First-principles data

We ran r2SCAN+rVV10 on Y$_{6}$NiI$_{10}$ (No. 2) and found that its C44 is 13.6 GPa, its C55 is 13.8 GPa, its C66 is 14.0 GPa, its C14 is 0.3 GPa, its C15 is -0.3 GPa and its C16 is -0.8 GPa.
We ran r2SCAN on Lu$_{2}$Ni$_{3}$Si$_{5}$ (No. 72) and found that its C11 is 231 GPa, its C12 is 123 GPa, its C13 is 104 GPa, its C22 is 242 GPa, its C23 is 96.7 GPa and its C33 is 224 GPa.
We ran r2SCAN on AuSn (No. 11) and found that its C11 is 115 GPa, its C12 is 84.0 GPa, its C13 is 60.0 GPa, its C22 is 86.8 GPa, its C23 is 55.7 GPa and its C33 is 143 GPa.
When Nb$_{2}$V$_{2}$W$_{3}$ (No. 12) is calculated with r2SCAN, the C46 is 7.0 GPa.
When Mg$_{3}$Pd$_{2}$Ga$_{4}$ (No. 12) is calculated with r2SCAN, the C11 is 133 GPa, the C12 is 58.1 GPa, the C13 is 71.1 GPa, the C22 is 151 GPa, the C23 is 75.8 GPa and the C33 is 106 GPa.
We ran r2SCAN on KSbF$_{4}$ (No. 59) and found that its C44 is 6.3 GPa, its C55 is 20.2 GPa and its C66 is 17.9 GPa.
When Li$_{2}$ZrTeO$_{6}$ (No. 146) is calculated with r2SCAN, the C15 is 13.7 GPa.
When TiNbO$_{4}$ (No. 8) is calculated with r2SCAN+U, the C44 is 76.3 GPa, the C55 is 124 GPa, the C66 is 69.7 GPa, the C15 is -14.1 GPa, the C25 is 57.9 GPa and the C35 is -3.9 GPa.
When SnGeTe$_{2}$ (No. 160) is calculated with r2SCAN+rVV10 and r2SCAN, the C11 is 64.3 GPa, the C12 is 23.3 GPa, the C13 is 15.3 GPa, the C33 is 28.8 GPa, the C44 is 13.5 GPa and the C14 is -4.1 GPa.
When CaCuAsO$_{4}$ (No. 74) is calculated with r2SCAN, the C11 is 133 GPa, the C12 is 57.2 GPa, the C13 is 63.5 GPa, the C22 is 95.7 GPa, the C23 is 65.7 GPa and the C33 is 260 GPa.
When MgMn4GaC2 (P-6m2) is calculated with r2SCAN, the C11 is 267 GPa, the C12 is 72.1 GPa, the C13 is 55.8 GPa, the C33 is 250 GPa and the C44 is 73.7 GPa.
When Bi$_{2}$SnS$_{4}$ (No. 166) is calculated with r2SCAN+rVV10, the C11 is 94.6 GPa, the C12 is 27.9 GPa, the C13 is 22.6 GPa, the C33 is 42.1 GPa, the C44 is 21.3 GPa and the C14 is 10.6 GPa.
When In$_{2}$AlCrS$_{6}$ (No. 15) is calculated with r2SCAN, the C44 is 48.5 GPa, the C55 is 30.4 GPa, the C66 is 20.0 GPa, the C15 is 3.3 GPa, the C25 is 14.3 GPa and the C35 is -12.1 GPa.
When Al2Se5 (C2/m) is calculated with r2SCAN+rVV10, the C11 is 28.1 GPa, the C12 is 8.2 GPa, the C13 is 8.8 GPa, the C22 is 99.3 GPa, the C23 is 13.4 GPa and the C33 is 43.6 GPa.
When KBe$_{4}$(BO$_{3}$)$_{3}$ (No. 13) is calculated with r2SCAN, the C44 is 80.8 GPa, the C55 is 63.1 GPa, the C66 is 74.7 GPa, the C15 is 36.9 GPa, the C25 is 6.8 GPa and the C35 is 38.2 GPa.
We ran PBEsol+U on CaNb$_{3}$O$_{8}$ (No. 8) and found that its C44 is 14.2 GPa, its C55 is 24.7 GPa, its C66 is 31.2 GPa, its C15 is 12.0 GPa, its C25 is 6.0 GPa and its C35 is 31.4 GPa.